r2SCAN with HSE06 band edges gives Cl on O's site in Mg2ZnO3 in P-3m1 (site 2d at 1/3 2/3 0.83) a donor level (+/0) above E_v of 4.94 eV and a donor level (+/0) below E_c of 0.02 eV.
r2SCAN with HSE06 band edges gives Sr(i) in SnSrO3 in #63 (remark: further charges may be stable) a transition level (2+/0) above E_v of 3.60 eV and a transition level (2+/0) below E_c of 0.53 eV.
r2SCAN+rVV10 with HSE06 band edges predicts that Li on Mg's site in Mg3Te2Se in Cc (site 4a at 0 0.07 0) (remark: further charges may be stable) has an acceptor level (0/−) above E_v of 0.88 eV and an acceptor level (0/−) below E_c of 2.33 eV.
r2SCAN with HSE06 band edges gives Nb(Te) in paratellurite (TeO2) (remark: further charges may be stable) a transition level (+/−) above E_v of 2.98 eV and a transition level (+/−) below E_c of 1.18 eV.
DFT-HSE06 gives Ag on Si's site in amorphous SiO2 (mean over sites) (remark: this method failed its lab check; a learned potential made the glass; HSE06 spreads holes too much in silica) an acceptor level (0/−) above E_v of 2.43 eV, an acceptor level (0/−) below E_c of 5.06 eV, a double acceptor level (−/2−) above E_v of 4.71 eV and a double acceptor level (−/2−) below E_c of 2.78 eV.
DFT-HSE06 gives Mg(Cu) in Al2GaCu3Se6 in #5 (site 4c at 0.17 0.75 0.83) a donor level (+/0) above E_v of 1.89 eV and a donor level (+/0) below E_c of 0.02 eV.
DFT-HSE06 gives the Y(Ti)–Y(Ti) center in anatase TiO2 (remark: the host may rearrange around Y_Ti–Y_Ti(+2); the host may rearrange around Y_Ti–Y_Ti(+1)) a double donor level (2+/+) above E_v of 0.66 eV and a double donor level (2+/+) below E_c of 2.99 eV.
r2SCAN with HSE06 band edges predicts that F on O's site in Ba3Sr4O7 in Immm (site 4j at 0.5 0 0.07) (remark: further charges may be stable) has a donor level (+/0) above E_v of 3.85 eV and a donor level (+/0) below E_c of 0.00 eV.